Computed values

vdW-DF-C09 run on Ru2Co3, (001) film, about 13 Å thick ({110} on the underlying cubic axes), with Pd for the outermost Ru finished: mean density of states in a window of roughly ±0.2 eV centred on EF = 1.254 states/eV per atom, spin polarization near the Fermi level = -46.43 %, largest local spin magnetic moment μ_spin = 1.838 μ_B